DFT results

Compound & Symmetry & Method & Mean interband ε2 from 800 to 2500 nm \\
\hline
Zr4Ni2Ga5 & P2/m & r2SCAN meta-GGA & 36 \\
CuAgAu4 & Cmmm, #65 & r2SCAN meta-GGA & 19 \\
Co5Rh & Cmmm & r2SCAN meta-GGA & 36 \\
Mg2Bi & I4/mmm, #139 & r2SCAN meta-GGA & 18 \\
CaNiH3 & Pm-3m, #221 & r2SCAN meta-GGA & 5.4 \\
Hf3Nb2B6 & Cmmm, #65 & r2SCAN meta-GGA & 23 \\
SrRuIrSi2 & I-4m2, #119 & r2SCAN meta-GGA & 14 \\
SrCuSi3 & I4mm, #107 & r2SCAN meta-GGA & 20 \\
GdRuC2 & Cmcm, #63 & r2SCAN meta-GGA & 20 \\
Zr10Sn7 & P-31m, #162 & r2SCAN meta-GGA & 28 \\
ThGeSe & I4/mmm, #139 & r2SCAN meta-GGA & 5.0 \\
Ca2Sc4As3O2 & I4/mmm, #139 & r2SCAN meta-GGA & 11 \\